Task: estimate the PET-OMat-S (machine-learned potential) result for β-silicon nitride (P6_3/m).
Answer: conventional cell volume (14 atoms) 148.6 Å³

Q: What does r2SCAN+U give for La2NiMnO6 (lanthanum nickel manganite) (Cc)?
A: The unit-cell volume is 959.2 Å³ and the number of atoms in the cell is 80.

Task: estimate the r2SCAN+rVV10 result for RbPS2Cl2 (C2/c).
Answer: unit cell volume (24 atoms) 678.2 Å³

Q: What does r2SCAN+rVV10 give for the calcium magnesium bismuth antimonide CaMgBiSb (P4/nmm)?
A: The unit cell volume (8 atoms) is 229.0 Å³ and the volume per atom is 28.62 Å³.

Q: What does r2SCAN+rVV10 give for Li2PbGeS4 (I-42m)?
A: The unit cell volume (16 atoms) is 329.4 Å³ and the volume per atom is 20.59 Å³.

Q: What does hybrid DFT (HSE06) give for HfRuNiSi2 (I-4m2)?
A: The conventional cell volume is 141.9 Å³ and the number of formula units Z is 2.

Task: estimate the MACE-MPA-0 (machine-learned potential) result for KAs2 (C2/m).
Answer: cell volume V 350.8 Å³ and number of formula units Z 4

Q: What does SevenNet-l3i5 (machine-learned potential) give for the thallium niobium oxide TlNbO4 (Pnc2)?
A: The unit-cell volume (Z = 2) is 160.4 Å³.

Q: What does EAM (force field) give for intermetallic TiCu3AgAl (Amm2)?
A: The unit cell volume (12 atoms) is 179.5 Å³.

Task: estimate the DFT (r2SCAN) result for Au2MnAl (Fm-3m).
Answer: volume of the conventional unit cell (Z = 4) 257.9 Å³

Q: What does DFT-PBEsol give for the strontium lead titanium oxide SrPbTi2O6 (P4/mmm)?
A: The conventional cell volume (10 atoms) is 119.1 Å³.

Task: estimate the r2SCAN+rVV10 result for TlTaS3 (Pnma).
Answer: unit cell volume 459.8 Å³, number of formula units Z 4 and volume per atom 22.99 Å³